compound	symmetry	functional	result
C21H28N2O6	P1	r2SCAN+rVV10	nearest neighbours (H–O) 0.97 Å; nearest neighbours (C–H) 1.08 Å; nearest neighbours (C–N) 1.16 Å; nearest neighbours (C–O) 1.23 Å; nearest neighbours (C–C) 1.35 Å
rhombohedral Cr2Cs3I9	No. 167	r2SCAN+U+rVV10	nearest neighbours (Cr–I) 2.71 Å; nearest neighbours (Cs–I) 3.94 Å
Mg4PtAu3	P4/mmm	DFT-r2SCAN	nearest neighbours (Mg–Pt) 2.74 Å; nearest neighbours (Mg–Au) 2.83 Å
orthorhombic CuRh2Y2	No. 71	DFT-r2SCAN	nearest neighbours (Rh–Cu) 2.56 Å; nearest neighbours (Y–Rh) 2.83 Å
rhombohedral Br6CsPa	No. 166	r2SCAN+rVV10	nearest neighbours (Pa–Br) 2.70 Å; nearest neighbours (Cs–Br) 4.15 Å
monoclinic Ag3PdSr	No. 11	DFT-r2SCAN	nearest neighbours (Pd–Ag) 2.73 Å; nearest neighbours (Ag–Ag) 2.74 Å; nearest neighbours (Sr–Pd) 2.96 Å
kotoite-type B2Mg3O6	-	DFT-r2SCAN	nearest neighbours (B–O) 1.37 Å; nearest neighbours (Mg–O) 2.05 Å
monoclinic AsCu3S3Se	No. 8	DFT-r2SCAN	nearest neighbours (Cu–S) 2.26 Å; nearest neighbours (As–S) 2.27 Å; nearest neighbours (As–Se) 2.40 Å
rhombohedral ordered RaTe0.5S0.5	No. 166	r2SCAN+rVV10	nearest neighbours (Ra–S) 3.34 Å; nearest neighbours (Ra–Te) 3.56 Å
triclinic IrO6Pb2Tl2	No. 2	DFT-r2SCAN	nearest neighbours (Ir–O) 1.92 Å; nearest neighbours (Pb–O) 2.30 Å; nearest neighbours (Tl–O) 2.40 Å
monoclinic BaF7MgSb	No. 14	DFT-r2SCAN	nearest neighbours (Mg–F) 1.92 Å; nearest neighbours (Sb–F) 2.06 Å; nearest neighbours (Ba–F) 2.59 Å
tetragonal CuHfPdTi	No. 99	DFT-r2SCAN	nearest neighbours (Pd–Cu) 2.68 Å; nearest neighbours (Ti–Pd) 2.68 Å; nearest neighbours (Hf–Cu) 2.74 Å
orthorhombic LaPt2Sc3	No. 26	DFT-r2SCAN	nearest neighbours (Sc–Pt) 2.63 Å; nearest neighbours (La–Pt) 2.95 Å
orthorhombic Al4BaSe7	No. 31	r2SCAN+rVV10	nearest neighbours (Al–Se) 2.35 Å; nearest neighbours (Ba–Se) 3.51 Å
tetragonal CuEu2Pt3Si4	No. 115	DFT-r2SCAN	nearest neighbours (Pt–Si) 2.44 Å; nearest neighbours (Cu–Si) 2.46 Å; nearest neighbours (Eu–Si) 3.22 Å
monoclinic Cl6Cu2Fr2Na	No. 12	r2SCAN+rVV10	nearest neighbours (Cu–Cl) 2.18 Å; nearest neighbours (Na–Cl) 2.72 Å; nearest neighbours (Fr–Cl) 3.62 Å
trigonal AgCu2Pt3	No. 164	DFT-r2SCAN	nearest neighbours (Pt–Cu) 2.63 Å; nearest neighbours (Ag–Ag) 2.75 Å
monoclinic HgO4Re	No. 14	r2SCAN+rVV10	nearest neighbours (Re–O) 1.72 Å; nearest neighbours (Hg–O) 2.23 Å
orthorhombic Hf2Ir3Pt3	No. 47	DFT-r2SCAN	nearest neighbours (Hf–Ir) 2.77 Å; nearest neighbours (Ir–Pt) 2.78 Å; nearest neighbours (Pt–Pt) 2.80 Å
hexagonal GeIrV	No. 187	DFT-r2SCAN	nearest neighbours (Ir–Ge) 2.44 Å; nearest neighbours (V–V) 2.81 Å
C8H12I2	C2/c	r2SCAN+rVV10	nearest neighbours (C–H) 1.09 Å; nearest neighbours (C–C) 1.34 Å; nearest neighbours (C–I) 2.15 Å
triclinic C14H17N3O5	No. 2	r2SCAN+rVV10	nearest neighbours (H–O) 0.99 Å; nearest neighbours (H–N) 1.01 Å; nearest neighbours (C–H) 1.08 Å; nearest neighbours (C–O) 1.22 Å; nearest neighbours (C–N) 1.33 Å; nearest neighbours (C–C) 1.36 Å
rhombohedral CuIrNi2O6	No. 146	r2SCAN+U	nearest neighbours (Ir–O) 1.94 Å; nearest neighbours (Cu–O) 1.97 Å; nearest neighbours (Ni–O) 1.99 Å
monoclinic Ce2FeO2S2	No. 12	DFT-r2SCAN	nearest neighbours (Fe–O) 1.93 Å; nearest neighbours (Ce–O) 2.32 Å; nearest neighbours (Fe–S) 2.72 Å
monoclinic B2PdRh2	No. 9	DFT-r2SCAN	nearest neighbours (B–B) 1.99 Å; nearest neighbours (Rh–B) 2.08 Å; nearest neighbours (Pd–B) 2.16 Å
(N2H6)2(N2H5)2(P6O18)	P-1	r2SCAN+rVV10	nearest neighbours (N–H) 1.02 Å; nearest neighbours (P–O) 1.48 Å
cubic IrNiSi	No. 216	DFT-r2SCAN	nearest neighbours (Ir–Si) 2.36 Å; nearest neighbours (Ni–Si) 2.36 Å
NaBa4Am3O12	Im-3m	DFT-r2SCAN	nearest neighbours (Am–O) 2.00 Å; nearest neighbours (Na–O) 2.33 Å; nearest neighbours (Ba–O) 3.06 Å
orthorhombic F6RbSr2	No. 69	DFT-r2SCAN	nearest neighbours (Sr–F) 2.50 Å; nearest neighbours (Rb–F) 2.82 Å
orthorhombic Ge2InTe3	No. 71	r2SCAN+rVV10	nearest neighbours (Ge–Te) 2.95 Å; nearest neighbours (In–Te) 2.99 Å
orthorhombic AuRbTe3U	No. 63	r2SCAN+rVV10	nearest neighbours (Au–Te) 2.73 Å; nearest neighbours (U–Te) 3.06 Å; nearest neighbours (Rb–Te) 3.66 Å
BaCuZn	P-6m2	DFT-r2SCAN	nearest neighbours (Cu–Zn) 2.58 Å; nearest neighbours (Ba–Cu) 3.45 Å